According to PBEsol, YAuAgGa in Imm2 has a density of states within about 0.4 eV of the Fermi level of 0.365 states/eV per atom and a highest zone-centre vibration of the computed cell of 182.6 cm⁻¹. According to r2SCAN, TbCo6Ge6 in P6/mmm has a reflectance (450 nm) of 47 %, a reflectance (550 nm) of 47 %, a reflectance (633 nm) of 47 % and a reflectance (650 nm) of 46 %. At the r2SCAN+U level, BaMgWF7 in P21/c shows a quadrupole coupling size (Mg) of 5.05 MHz, a highest NQR line (Mg) of 1.48 MHz, a field gradient Vzz (W) of 4.89 ×10²¹ V/m² and a field gradient's asymmetry (W) of 0.76. According to r2SCAN, RbScCr2O8 in C2/m has a highest polar longitudinal frequency of 1040 cm-1. According to HSE06, CuZnBr4 in I-4 has a sizes of the largest moments within atomic spheres (Cu) of 0.59 μB. According to r2SCAN, Sc11Ru4Sn9 in Cmmm has a net magnetic moment of 0.1 μB/atom. According to r2SCAN, La3IrIn3Si2 in P-62m has a formation energy of -0.8 eV/atom. According to r2SCAN+rVV10, Sn2TiTe6 in C2/m has a lowest optical phonon at the zone centre (negative if imaginary) of 27.02 cm⁻¹. At the r2SCAN level, TaAlGe in Fdd2 shows a formation energy of -0.3 eV/atom. According to r2SCAN with HSE06 band edges, a F dopant on an O site (F_O) in BaNiO2 in Cmcm (Δμ at the growth limit of lowest defect ΔHf) has a formation energy with Fermi level in mid gap of 1.78 eV. According to r2SCAN, Sc6PSe3S2 in C2/m has a mean Bader charge (Sc) of 1.62 e, a mean Bader charge (P) of -2.13 e, a mean Bader charge (Se) of -1.44 e and a mean Bader charge (S) of -1.64 e. At the rVV10 level, Tl2Pb2S3 in C2/m (+1% biaxial strain in the (001) plane) shows an energy relative to the unstrained cell of 1.107 meV/atom and a mean in-plane stress, positive in tension of 0.624 GPa. At the HSE06 level, Na migration by the interstitial mechanism in Ga2O3 (β-phase, charge +1) (remark: this method missed its lab check) shows a migration barrier (along [0 1 0]) of 0.37 eV. According to r2SCAN, CsAlF4·2H2O in C2/c (calculated at 300 K) has a lattice thermal conductivity of 1.2 W/(m K), an isotopically pure lattice thermal conductivity of 1.2 W/(m K), a lattice thermal conductivity in 100 nm grains of 1.1 W/(m K), a lattice thermal diffusivity of 0.54 mm²/s and an isochoric heat capacity of 2.14 MJ/(m³ K). At the r2SCAN+rVV10 level, In2AlAsSe3 in Cm (calculated at 300 K) shows a frequency below which heat is carried in 100 nm grains (50%) of 50 cm-1 and a frequency below which heat is carried in 100 nm grains (90%) of 102 cm-1. According to r2SCAN, MgHfO3 in R-3 has an electronic permittivity of 3.71, a lowest optical vibration at Γ of 131 cm⁻¹ and a highest vibration at Γ, with the longitudinal shift of 718 cm⁻¹. At the HSE06 level, Ge on Sb's site in orthorhombic Sb2Se3 in Pnma (site 4c at 0.36 0.25 0.96) shows a transition level above valence band (+1/-1) of 0.52 eV and a transition level below conduction band (+1/-1) of 0.93 eV. At the r2SCAN level, Ni2Rh2Ir5 in C2/m shows an electrons per atom (filled shells, Ni 3d) of 8.7, a band centre from the Fermi level (filled shells, Ni 3d) of -2.15 eV, an electrons per atom (filled shells, Rh 4d) of 8.2, a band centre from the Fermi level (filled shells, Rh 4d) of -3.33 eV, an electrons per atom (filled shells, Ir 5d) of 7.8 and a band centre from the Fermi level (filled shells, Ir 5d) of -3.88 eV. According to SevenNet-0 (machine-learned potential), HfZr2Rh6Ga3 in Immm (pressurized to 5 GPa) has a lowest optical phonon at the zone centre (negative if imaginary) of 63.16 cm⁻¹. According to r2SCAN+D3(BJ), SrCaBi4O8 in Cm has a formation energy of -1.9 eV/atom. At the r2SCAN level, Nb2Rh3In in P4/mmm shows an interband ε2 (0.5 eV) of 47, an interband ε2 (0.75 eV) of 42, an interband ε2 (1 eV) of 39, an interband ε2 (1.25 eV) of 28, an interband ε2 (1.5 eV) of 25 and an interband ε2 (2 eV) of 31. According to r2SCAN+rVV10, a (001) slab of Ag2MgSnSe4 in I-4 (outermost layer half a layer of AgMg, subsurface 2 Se, from the bulk band edges) has a surface ionization energy of 6.2 eV. According to HSE06 + spin-orbit coupling, hole carriers in Ba4SbPO in I4mm has a Seebeck coefficient at 300 K (doping 1e+18 per cm³) of 381 μV/K, a Seebeck coefficient at 300 K (doping 1e+19 per cm³) of 195 μV/K, a Seebeck coefficient at 300 K (doping 1e+20 per cm³) of 70 μV/K and a Seebeck coefficient at 300 K (doping 1e+21 per cm³) of 36 μV/K. At the r2SCAN with HSE06's shift level, amorphous Te-Sn-S (8 at.% Sn and 7 at.% S, balance Te) (remark: a learned potential made the glass) shows a refractive index at 1550 nm of 5.283.